formula, symmetry, functional, mean atomic volume [Å³ per atom]
Ti8NiSb2, C2/m, DFT (r2SCAN), 17.0
GdRh2In, I4/mmm, DFT (PBEsol), 17.8